Task: estimate the r2SCAN meta-GGA result for the Ba-Ca compound BaCa (space group P4/mmm).
Answer: ab-plane electron-phonon resistivity at 300 K 94.79 μΩ-cm, 300 K lattice-scattering resistivity along c 94.87 μΩ-cm, electron-phonon mass enhancement parameter λ 0.499 and conduction-electron mean free path at 300 K 3.090 nm

Experiment gives ZrFe2 (Fd-3m) a bulk modulus of 148.2 GPa.
Q: What does r2SCAN+rVV10 give for C15 ZrFe₂ (space group Fd3̄m)?
A: The K_0 is 138 GPa.

Q: What does r2SCAN meta-GGA give for the lanthanum sulfide La₃S₅ (space group P6₃/mcm)?
A: The small-sphere absorption in water over the 400–700 nm range is 2.6 μm²/μm³ and the small-sphere absorption in water over the 700–1350 nm range is 11 μm²/μm³.

Q: What does r2SCAN+rVV10 give for the cesium lithium thorium telluride Cs₃LiTh₃Te₈ (space group R3̄m)?
A: The absolute value of the nuclear quadrupole coupling constant of lithium is 0.010 MHz, the max. NQR freq. (Li) is 0.005 MHz, the electric field gradient V_zz at Th is 16.1 ×10²¹ V/m², the thorium electric field gradient (EFG) asymmetry parameter is 0.07, the absolute value of the nuclear quadrupole coupling constant of thorium is 1207 MHz and the max. NQR freq. (Th) is 362 MHz.